First-principles data

Within SevenNet-0 (machine-learned potential), MnZn₃ (Pm3̄m, #221) (remark: not the ground state) is found to have a volume of the unit cell of 55.24 Å³ and a number of formula units Z of 1.
Within GGA-PBEsol, SnO2 (I4/m) is found to have a volume of the unit cell (Z = 8) of 365.8 Å³ and a volume per atom of 15.24 Å³.
Ti2Ag3 (P4/nmm) was studied in PET-OMat-S (machine-learned potential), where its volume of the unit cell (10 atoms) equals 172.2 Å³.
Within GGA-PBEsol, Zr₃Si₃N₈ (P6̄, #174) is found to have a volume of the unit cell of 189.3 Å³ and a number of formula units Z of 1.
Bi2CdHfO6 (R3) was studied in r²SCAN, where its volume of the unit cell (hexagonal axes, 30 atoms) equals 441.6 Å³.
Within r²SCAN, HfTiAl6 (P-6m2) is found to have a volume of the unit cell (8 atoms) of 130.1 Å³.
Within HSE06, MgYPdAu (F4̄3m, #216) is found to have a volume of the unit cell (Z = 4) of 318.2 Å³.
Mn₂V₂Se₃S₃ (Pm, #6) was studied in GGA-PBEsol, where its volume of the unit cell equals 161.5 Å³, its number of formula units Z equals 1 and its volume per atom equals 16.15 Å³.
La12Co6Si (Im-3) was studied in r²SCAN, where its volume of the unit cell (38 atoms) equals 1036 Å³.
Ge₅S₂Se₂Te (R3m, #160) was studied in r²SCAN, where its volume of the unit cell (hexagonal axes) equals 702.6 Å³ and its number of atoms in the cell equals 30.
In₃ScO₆ (R3, #146) was studied in MACE-MPA-0+D3(BJ) (machine-learned potential), where its volume of the unit cell (hexagonal axes, 30 atoms) equals 381.0 Å³.
ordered In₀.₅Ga₀.₅N (Cm, #8) was studied in GFN1-xTB (tight binding), where its volume of the unit cell (16 atoms) equals 238.8 Å³ and its volume per atom equals 14.92 Å³.
Hf₄CoMg (P4/mmm, #123) was studied in optPBE-vdW, where its volume of the unit cell equals 120.8 Å³, its number of formula units Z equals 1 and its volume per atom equals 20.13 Å³.
Within r2SCAN+rVV10, Bi₅Se₈ (R3̄m, #166) is found to have a volume of the unit cell (hexagonal axes) of 1124 Å³ and a number of atoms in the cell of 39.
Within r2SCAN0, Si₃As (C2/m, #12) is found to have a volume of the unit cell (32 atoms) of 695.0 Å³.
Fe2CoNi (P4/mmm) was studied in MACE-MPA-0 (machine-learned potential), where its volume of the unit cell equals 46.14 Å³ and its number of atoms in the cell equals 4.